With r2SCAN meta-GGA, we obtain for Rb2ThUO6 (space group Fm-3m) a total spin moment of 0.00 μB per formula unit. With r2SCAN meta-GGA, we obtain for AcFe2Ge2 (actinium iron germanide) (space group C2/m) a magnetic moment per formula unit of 0.00 μB. Calculations on Pt3Ni4 (space group R3m) with r2SCAN meta-GGA (remark: another spin order may be lower) yield a net magnetic moment of 4.34 μB/formula unit. With r2SCAN meta-GGA, we obtain for EuPdGe3 (europium palladium germanide) (space group I4mm) a magnetic moment of 0.00 μB/formula unit. With r2SCAN meta-GGA, we obtain for Sc2RhIn (space group Fm-3m) a net magnetic moment of 0.00 μB/formula unit. With PBE+U, we obtain for FeAl2F9 (iron aluminum fluoride) (space group P-3m1) (remark: other calculations of this phase find no net moment) a net magnetic moment of 5.00 μB per formula unit. Calculations on LuBN (space group Cmcm) with DFT (PBE) yield a total spin moment of 0.00 μB/formula unit. With DFT (PBEsol), we obtain for SrNiO2 (space group Cmcm) a total magnetic moment of 0.39 μB/formula unit. With r2SCAN+rVV10, we obtain for Mg3SiTe (space group R-3m) a total magnetic moment of 0.00 μB/formula unit. With r2SCAN+rVV10, we obtain for HgInSbTe (space group Pmm2) a net magnetic moment of 0.00 μB per formula unit. With r2SCAN meta-GGA, we obtain for CdBeTe2 (space group I-42d) a net magnetic moment of 0.00 μB per formula unit. Calculations on intermetallic Ag3Au5 (space group Cmmm) with r2SCAN+rVV10 yield a net magnetic moment of 0.00 μB/formula unit. With AM05, we obtain for TiVO4 (titanium vanadium oxide) (space group Cmmm) a magnetic moment of 1.00 μB/formula unit. With r2SCAN meta-GGA, we obtain for Rb2GeSe3 (space group C2/m) a net magnetic moment per formula unit of 0.00 μB. Calculations on CsSr2Nb3O10 (cesium strontium niobium oxide) (space group P4/mmm) with r2SCAN meta-GGA yield a net magnetic moment per formula unit of 0.00 μB. With r2SCAN+U, we obtain for LiFeF5 (lithium iron fluoride) (space group C2/c) a net magnetic moment per formula unit of 0.00 μB.